1. Al3 C3 Lu1 (space group P6_3/mmc): DFT-r2SCAN EFG Vzz (Lu) -2.49 ×10²¹ V/m², EFG asymmetry (Lu) 0.00, absolute value of the nuclear quadrupole coupling constant of lutetium 210 MHz, max. NQR freq. (Lu) 45.0 MHz
2. Ag1 In2 Zn2 (space group P4/mbm): DFT-r2SCAN EFG Vzz (In) 6.05 ×10²¹ V/m², EFG asymmetry (In) 0.81, absolute value of the nuclear quadrupole coupling constant of indium 113 MHz, max. NQR freq. (In) 17.8 MHz
3. Au1 Cu4 Sb3 Sr2 (space group P-4m2): DFT-r2SCAN EFG Vzz (Sr) 1.06 ×10²¹ V/m², EFG asymmetry (Sr) 0.20, absolute value of the nuclear quadrupole coupling constant of strontium 7.78 MHz, max. NQR freq. (Sr) 1.29 MHz
4. Cs2 Hg1 S4 Ti1 (space group Fddd): r2SCAN+rVV10 EFG Vzz (Cs) 3.37 ×10²¹ V/m², EFG asymmetry (Cs) 0.41, absolute value of the nuclear quadrupole coupling constant of cesium 0.279 MHz, max. NQR freq. (Cs) 0.059 MHz, EFG Vzz (Ti) 2.06 ×10²¹ V/m², EFG asymmetry (Ti) 0.54